Task: estimate the HSE result for a (100) slab of AgNiO2 (roughly 10 angstroms thick, using the ordered phase's crystallographic axes, outermost oxygen atoms replaced by sulfur) (remark: doubtful).
Answer: electron affinity 4.56 eV

Task: estimate the r²SCAN result for rhombohedral BiCrF6 (R-3) (remark: doubtful: two programs disagree under PBEsol).
Answer: length of lattice vector a 5.267 Å

Q: What does r2SCAN + SOC give for hole transport in hexagonal LiPrGe (P-62m) (remark: The undoped crystal's own electrons and holes change the coefficient by 10 μV/K or more up to 10²⁰ per cm³ at 300 K, up to 10²⁰ at 600 K and up to 10²¹ at 900 K, and the second set's often at heavier doping and lower temperature too. Those values, of which some even have their sign reversed, hang on the overlap, and on giving electrons and holes the same relaxation time. r2SCAN can close a real gap. In the DFT code and without spin-orbit coupling, HSE06 gives these bands no gap)?
A: The thermoelectric power at 600 K and a carrier density of 1e+18 cm⁻³ is -38 uV/K, the thermoelectric power at 600 K and a carrier density of 1e+19 cm⁻³ is -28 uV/K, the thermoelectric power at 600 K and a carrier density of 1e+20 cm⁻³ is 69 uV/K and the thermoelectric power at 600 K and a carrier density of 1e+21 cm⁻³ is 101 uV/K.

Q: What does r2SCAN+rVV10 give for rhombohedral BiCuP2Se6 (R-3)?
A: The rms displacement of Bi along c at 298 K is 0.181 Å, the rms displacement of Bi perpendicular to c at 298 K is 0.111 Å, the rms displacement of Cu along c at 298 K is 0.228 Å, the rms displacement of Cu perpendicular to c at 298 K is 0.130 Å, the rms displacement of P along c at 298 K is 0.159 Å and the rms displacement of P perpendicular to c at 298 K is 0.104 Å.